{"compound": "WTaS2Se2", "space_group": "P3m1, trigonal", "system": "biaxially strained by +3% in the (0001) plane", "method": "r2SCAN+D3(BJ)", "lowest zone-centre optic mode frequency (negative when imaginary) [1/cm]": 20.10}
{"compound": "Pb3O4 (100) on a Mg2Sn (110) substrate", "method": "r2SCAN+rVV10", "interface separation energy [J m-2]": 2.06, "minimum interfacial distance [angstrom]": 1.93, "interface dipole [eV]": 0.70}
{"compound": "a-Y2O3 on top of GaN", "method": "r2SCAN with hybrid band edges", "remark": "a learned potential made the glass", "valence-band offset ΔEv (barrier for holes from GaN into Y2O3) [eV]": 0.878}
{"compound": "trizinc divanadate (Zn3V2O8)", "space_group": "Cmce, orthorhombic", "system": "holes", "method": "r2SCAN + SOC", "Seebeck coefficient at 300 K and a carrier concentration of 1e+18 cm⁻³ [μV/K]": 590, "Seebeck coefficient at 300 K and a carrier concentration of 1e+19 cm⁻³ [μV/K]": 394, "Seebeck coefficient at 300 K and a carrier concentration of 1e+20 cm⁻³ [μV/K]": 212, "Seebeck coefficient at 300 K and a carrier concentration of 1e+21 cm⁻³ [μV/K]": 92}